First-principles data

Formula & Space group & Method & Remark & top zone-centre optical mode [1/cm] \\
\hline
PtZr2S3Se3 & P3m1, no. 156 & r2SCAN+rVV10 & without LO-TO splitting & 333 \\